Simulation summary

crystal & space group & functional & result \\
\hline
Cr$_2$BiSbO$_8$ & Cmmm, no. 65 & r2SCAN+U & unit cell volume (Z = 2) 270.5 Å³; volume per atom 11.27 Å³ \\
CoLi$_6$As$_8$O$_{24}$ & C2, no. 5 & r2SCAN+U & unit cell volume (78 atoms) 922.0 Å³; volume per atom 11.82 Å³ \\
Sn$_2$AlAuBa & I4mm, no. 107 & r²SCAN & unit cell volume (Z = 2) 263.3 Å³ \\
EuK$_2$GeSe$_5$ & P2$_1$/c, no. 14 & r2SCAN+D3 & unit cell volume 1021 Å³; number of atoms in the cell 36 \\